DFT results

compound  symmetry  method  result
cubic GaAl$_{7}$  Fm$\bar{3}$m  r2SCAN  energy above the convex hull 29 meV per atom; cohesive energy 3.47 eV per atom; DOS at E$_{F}$ 0.41 per eV per atom; Sommerfeld constant without mass enhancement 7.76 mJ/(mol K²); mass per unit volume 3.36 g/cm3
cubic RuIrGa$_{2}$  Fm$\bar{3}$m  PBEsol+DMFT  Sommerfeld coefficient γ 2.672 mJ/(mol K²)